Calculated properties

compound  space group  method  result  lab value
orthorhombic CuGeO3  Pmma  r2SCAN+U+rVV10 with independent particles and r2SCAN+U+rVV10's gap  spread in the absorption edge across light polarizations 0.04 eV; independent-particle electronic dielectric constant 3.92  electronic permittivity = 3 (along y)
Ca5Ga2As6  #55  r2SCAN with independent particles and HSE06's gap  spread in the absorption edge across light polarizations 0.09 eV; independent-particle electronic dielectric constant 10.21; theoretical maximum solar cell efficiency for a film 500 nm thick 14.7 %; optical absorption coefficient α at 589 nm 9.31 per μm  -